Computed values

r²SCAN run on GaAlInP₃ (Cm) finished: hole effective mass m_h* harmonically averaged over directions = 0.293 m0, mixing enthalpy with respect to C2/m InGa₂P₃ and C2/m InAl₂P₃ = -2.838 meV/atom
optB88-vdW run on BaMn2PbGe (Cmcm) (remark: not the ground state; doubtful: it includes the strain energy of another functional's geometry) finished: formation enthalpy = -0.1 eV atom⁻¹
r²SCAN run on NiY₃N (Cmcm) finished: size of the N NMR quadrupolar coupling C_Q = 0.285 MHz, highest-frequency N NQR line = 0.240 MHz
r2SCAN+rVV10 run on Bi₅ZrY₃ (P6₃/mcm) finished: E_F-referenced center of mass of the occupied Bi 6p partial DOS = -2.74 eV
r2SCAN+U run on CaLa3Co2O8 (Cm) finished: stiffness coefficient c11 = 240 GPa, stiffness coefficient c12 = 107 GPa, stiffness coefficient c13 = 111 GPa, stiffness coefficient c22 = 234 GPa, stiffness coefficient c23 = 91.2 GPa, stiffness coefficient c33 = 182 GPa
HSE06+SOC run on Hg₀.₆₈₇₅Mg₀.₃₁₂₅Se/MgSe₀.₆₈₇₅Te₀.₃₁₂₅ interface on a (001) GaSb substrate finished: conduction band offset E_c(MgSe₀.₆₈₇₅Te₀.₃₁₂₅) − E_c(Hg₀.₆₈₇₅Mg₀.₃₁₂₅Se) = 1.815 eV, valence band offset E_v(Hg₀.₆₈₇₅Mg₀.₃₁₂₅Se) − E_v(MgSe₀.₆₈₇₅Te₀.₃₁₂₅) = 0.326 eV, computed band gap E_g of Hg₀.₆₈₇₅Mg₀.₃₁₂₅Se = 0.707 eV, computed band gap E_g of MgSe₀.₆₈₇₅Te₀.₃₁₂₅ = 2.848 eV
r2SCAN+rVV10 run on RhTlBr₆ (C2/m) finished: hole effective mass m_h* at 15° to the [10−1] axis = 1.2 m0, m*_h,b = 1.8 m0, hole effective mass m_h* at 5° to the [101] axis = 8.6 m0
r2SCAN+rVV10 run on ScLa₂As₂ (P4/mbm) finished: DOS at E_F = 0.81 per eV per atom
HSE06+SOC run on As₂Te₂Se (R-3m) finished: intrinsic Seebeck coefficient at 600 K = -159 μV K⁻¹, intrinsic Seebeck coefficient at 900 K = -105 μV K⁻¹
r²SCAN run on NpSrF₆ (Fm-3m) finished: energy above the ground-state hull = 89 meV/atom, cohesive energy of the solid = 5.47 eV atom⁻¹, ρ = 3.78 g cm⁻³, formation energy with SOC = -4.043 eV atom⁻¹
PBEsol run on PdMo₃ (Pm-3n) finished: formation enthalpy = 0.1 eV atom⁻¹
r²SCAN run on ZnCa₂As₂ (Ibam) finished: formation enthalpy = -1.1 eV atom⁻¹
r2SCAN+rVV10 run on InCuTe₂ (I-42d) finished: modulus of rigidity (G) = 22 GPa, Young's modulus = 57 GPa; vs experiment: Young's modulus 64 GPa (chalcopyrite, ultrasound)
r²SCAN run on GaSb(110) covered by Gd₃Si₅ finished: interface energy E_int = -0.132 J/m^2
HSE06+BSE run on BaNiO3 (P63mc), -1% biaxial strain in the (0001) plane finished: energy of the lowest optically active exciton = 2.759 eV
r²SCAN run on Sr₅Ge₂N₆ (C2/c) finished: ρ = 4.87 g cm⁻³, signed distance to the hull of all other phases (positive above) = -21 meV/atom, cohesive energy of the solid = 4.29 eV atom⁻¹